Simulation summary

Formula	Space group	System	Functional	Electron effective mass [m_e]
MgCu2SiS4	Pmn21	+1% biaxial strain in the (001) plane, other dimensions held	PBEsol	0.23